Q: What does DFT-r2SCAN give for OsRuFe2P4 (space group Pm)?
A: The largest spin moment on one atom is 0.476 μB.

Task: estimate the HISS result for AgCuF6 (space group R-3) (+1.2% biaxial strain in the (11-20) plane).
Answer: largest spin moment on one atom 1.326 μB, energy relative to the unstrained cell 1.219 meV/atom and mean in-plane stress, positive in tension 1.274 GPa